Calculated properties

Li1 Ru2 Sc8 Zn1 (I4/mmm) by PBEsol -> energy of formation -0.2 eV/atom
orthorhombic barium fluoride (Pnma) by r2SCAN -> energy of formation -4.2 eV/atom; vs lab value: BaF2 (Fm-3m): formation enthalpy -1207.1 kJ/mol, or -4.1703 eV/atom (298 K)
ordered Sn$_{0.5}$Ge$_{0.4}$Si$_{0.1}$ (Cm) by HSE06 (remark: doubtful: it includes the strain energy of another functional's geometry) -> energy of formation 0.1 eV/atom
Mo2 V2 W1 (C2/m) by r2SCAN -> energy of formation -0.1 eV/atom